First-principles data

crystal	space group	system	functional	remark	result
amorphous WO3	-	interstitial O, mean over sites	DFT-HSE06	this method missed its lab check; a learned potential made the glass; often inside a band	vertical level above valence band (charge +1 to 0) 3.86 eV; vertical level below conduction band (charge +1 to 0) -0.11 eV
a-In12Ge11Te77 (at.%)	-	-	r2SCAN+rVV10	a learned potential made the glass; this method failed its lab check; its conductivities tend to be low	Allen-Feldman thermal conductivity at 300 K 0.135 W/(m K); thermal diffusivity at 300 K 0.117 mm²/s
ordered Mg0.5Cd0.5Se	R3m, no. 160	-	r2SCAN+rVV10 and r2SCAN	-	electron Frohlich coupling 0.561; electron polaron binding 18 meV; electron polaron mass 0.17 m_e; hole Frohlich coupling 1.27; hole polaron binding 40 meV; hole polaron mass 1.0 m_e
SrAu4P2	R-3m, no. 166	-	PET-MAD-S 1.6 (machine-learned potential)	-	bulk modulus 75 GPa
BaMgBiSb	I4/mmm, no. 139	-	r2SCAN+rVV10	-	interband ε2 (0.5 eV) 6.5; interband ε2 (0.75 eV) 5.0; interband ε2 (1 eV) 2.4; interband ε2 (1.25 eV) 1.8; interband ε2 (1.5 eV) 1.6; interband ε2 (2 eV) 2.6
VFe5Rh6	P2/m, no. 10	-	DFT-r2SCAN	-	plasma frequency 3.58 eV; rms Fermi velocity 3.25 ×10⁵ m/s; resistivity times mean free path 16.3 ×10⁻¹⁶ Ω m²; lowest plasma frequency 2.91 eV; highest plasma frequency 4.09 eV; resistivity times mean free path along best axis 13.3 ×10⁻¹⁶ Ω m²
Ti4Ni11Pt	C2/m, no. 12	-	DFT-r2SCAN	-	density 9.12 g/cm³; energy above competing phases 9 meV/atom; cohesive energy 5.23 eV/atom; states at Fermi level 0.16 per eV per atom
BaTaVO6	P3, no. 143	electron transport	r2SCAN+SOC	The electrons are so heavy that they may hop rather than move in bands, which the calculation assumes	Seebeck coefficient at 900 K (doping 1e+18 per cm³) -887 μV/K; Seebeck coefficient at 900 K (doping 1e+19 per cm³) -688 μV/K; Seebeck coefficient at 900 K (doping 1e+20 per cm³) -490 μV/K; Seebeck coefficient at 900 K (doping 1e+21 per cm³) -291 μV/K